Computed values

According to DFT (r2SCAN), Ba3Sr2CaO6 (space group C2/m) has a number of electrons in occupied 5p states per Ba atom of 5.9, an occupied Ba 5p band center relative to the valence band maximum of -10.75 eV, a number of electrons in occupied 2p states per O atom of 5.4 and an occupied O 2p band center relative to the valence band maximum of -0.74 eV.
At the r2SCAN+U level, Tl2Mn(H2P2O7)2·2H2O (space group P-1) shows a number of electrons in occupied 6s states per Tl atom of 2.0, an occupied Tl 6s band center relative to the valence band maximum of -3.31 eV, a number of electrons in occupied 6p states per Tl atom of 0.4, an occupied Tl 6p band center relative to the valence band maximum of -4.28 eV, a number of electrons in occupied 3d states per Mn atom of 5.2 and an occupied Mn 3d band center relative to the valence band maximum of -1.75 eV.
At the r2SCAN+rVV10 level, Na2CuAuTe2 (space group P-6m2) shows a number of electrons in occupied 3d states per Cu atom of 9.9, a band center ε_3d − EF of occupied Cu states of -2.68 eV, a number of electrons in occupied 5d states per Au atom of 9.7, a band center ε_5d − EF of occupied Au states of -4.95 eV, a number of electrons in occupied 5s states per Te atom of 1.8 and a band center ε_5s − EF of occupied Te states of -12.17 eV.
According to DFT (r2SCAN), Y2Hf2Sn2N (space group I4/mmm) has a number of electrons in occupied 5p states per Sn atom of 3.1, a band center ε_5p − EF of occupied Sn states of -2.62 eV, a number of electrons in occupied 2p states per N atom of 4.1 and a band center ε_2p − EF of occupied N states of -5.06 eV.